First-principles data

r2SCAN gives orthorhombic Cs3 Cu1 Ge4 [No. 63] a conventional cell volume (32 atoms) of 1144 Å³ and a volume per atom of 35.74 Å³.